First-principles data

Q: What does the study of adsorption in HSE06+D4 (starting from r²SCAN's structures) give for the (100) surface of yttrium molybdenum oxide Y2Mo4O15 (P2_1/c, monoclinic)?
A: The adsorption energy of OH by HSE06+D4 is 1.92 eV.